Computed values

formula	symmetry	case	functional	remark	result
BaAsH	P2_1/m	-	r²SCAN+rVV10	-	electron effective mass at 7° from the normal to the ab plane 0.27 m₀; effective mass of electrons along the crystallographic b axis 0.50 m₀; me* at 7° from a 0.74 m₀
ZnHgMgS3	Pmm2	-	r2SCAN	-	lowest ω_opt(Γ) (< 0 if imaginary) 23.06 cm⁻¹; Tr(κL)/3 at 300 K 2.547 W/(m K); average κL at 300 K (isotopically pure) 2.625 W/(m K)
PbCa2Br6	C2/m	-	MS1	doubtful: it includes the strain energy of another functional's geometry	heat of formation -1.80 eV/atom
monoclinic BaBiO3	C2/m	O vacancy, site 8j at 0.04 0.26 0.3, in the growth that favours it most	r²SCAN with HSE06 band edges	further charges may be stable	formation energy with the Fermi level at midgap 0.09 eV